compound; symmetry; system; experiment; theory; remark; result
La2GdPb9; P-3m1, no. 164; -; -; HISS; -; volume 29.6 Å³/atom
AlInGa10P8As4; Cm, no. 8; -; -; GGA-PBEsol; -; formation energy -0.36 eV/atom
BaCr2O4; Pmmn, no. 59; -; BaCr2O4 (orthorhombic): density = 4.9 g/cm³; r2SCAN+U; -; "energy above hull 0.0 meV/atom; density 5.37 g/cm³"
Zr2Pd2Au; Cmcm, no. 63; -; -; r²SCAN; -; "elastic constant (C44) 35.7 GPa; elastic constant (C55) 53.2 GPa; elastic constant (C66) 46.0 GPa"
Sc2Au; P-62m, no. 189; -; -; r²SCAN; -; "reflectance (450 nm) 44 %; reflectance (550 nm) 39 %; reflectance (633 nm) 50 %; reflectance (650 nm) 53 %"
Rb3Pb2CuCl9; P-3m1, no. 164; -; -; r2SCAN+rVV10; -; formation energy -1.63 eV/atom
Hf5Fe2Au; I4/mcm, no. 140; neutral V_Hf defect (14-fold site), 32-atom supercell, referenced to the pure elements; -; r2SCAN-L; doubtful: it includes the strain energy of another functional's geometry; formation energy 1.99 eV
Y6Pt2C; P21/c; -; -; r²SCAN; -; formation energy -0.79 eV/atom
Au2SCl2; P-1, no. 2; -; -; r2SCAN+rVV10 shifted to the HSE06 gap; -; "refractive index at 589 nm (at 46° from a) 1.31; refractive index at 589 nm (at 29° from b) 2.16; refractive index at 589 nm (at 38° from c) 2.51"
Fr2YbBr4; I4/mmm, no. 139; -; -; r2SCAN+rVV10; -; "gap slope with pressure 107 meV/GPa; computed gap slope with log volume -2.00 eV; computed least direct gap slope with log volume -2.00 eV; hydrostatic bulk modulus 18.7 GPa"
Ba2ScBiO6; R-3, no. 148; +2% isotropic strain within the (0001) plane; -; HSE06; -; computed band gap 3.38 eV
SrS2; I4/mcm, no. 140; (112) surface plane, terminated by half a plane of Sr2S2, with S beneath, from the bulk band edges; -; HSE06; -; surface electron affinity 1.86 eV